crystal & symmetry & system & theory & remark & result \\
\hline
Be1 F4 H4 Li1 N1 & Pna21, #33 & - & DFT (r2SCAN) & signs depend on the cell's orientation & second-order NLO tensor element d33 0.09 pm/V; second-order NLO tensor element d31 0.07 pm/V; second-order NLO tensor element d32 0.01 pm/V \\
Mo3 S2 Se4 & P3m1, #156 & hole-type charge carriers & HSE06 + spin-orbit coupling & - & maximum power factor divided by relaxation time at 300 K 8.3 ×10¹⁰ W/(m K² s); maximum power factor divided by relaxation time at 600 K 17 ×10¹⁰ W/(m K² s); maximum power factor divided by relaxation time at 900 K 30 ×10¹⁰ W/(m K² s) \\
film of a-Mg0.9Hf0.1O0.94N0.1 on GaN & - & - & dielectric-dependent PBE0 & a learned potential made the glass & calculated electronic band gap of the insulating layer 4.837 eV \\
Ti4GaC3 MAX phase & - & - & DFT (r2SCAN) & - & r2SCAN λ⟨ω²⟩ with spin-orbit correction where applied 318 meV²; logarithmic moment ω_log of the Eliashberg spectral function at the r2SCAN level, after any spin-orbit correction 24.8 meV \\
Ca1 I6 Li2 Sr1 & R3, #146 & - & r2SCAN+rVV10 & - & volume 36.4 Å³ per atom \\
Mg1 Rh4 Sc2 Zr1 & R-3m, #166 & - & DFT (r2SCAN) & - & real part of the relative permittivity at 633 nm -4.1; absorptive part ε2 of the complex permittivity for 633 nm light 12 \\
InAl3PAs3 & Pmm2 & at 4 GPa & r2SCAN+D3(BJ)-ATM & - & lowest q = 0 optical phonon frequency ν_opt (minus sign if imaginary) 56.71 cm^-1; mean electronic dielectric constant ε∞ 8.460; directionally averaged long-wavelength refractive index 2.909 \\
ordered BaSe1.5S0.5 & P1, #1 & hole-type charge carriers & r2SCAN + spin-orbit coupling & The undoped crystal's own electrons and holes change the coefficient by 10 μV/K or more up to 10¹⁹ per cm³ at 900 K, and the second set's often at heavier doping and lower temperature too. Those values, of which some even have their sign reversed, hang on the gap, and on giving electrons and holes the same relaxation time. r2SCAN usually makes a gap too narrow. HSE06 gives these bands a gap of 1.67 eV & Seebeck coefficient at 900 K and a carrier concentration of 1e+18 cm⁻³ -18 uV/K; Seebeck coefficient at 900 K and a carrier concentration of 1e+19 cm⁻³ 503 uV/K; Seebeck coefficient at 900 K and a carrier concentration of 1e+20 cm⁻³ 324 uV/K; Seebeck coefficient at 900 K and a carrier concentration of 1e+21 cm⁻³ 145 uV/K \\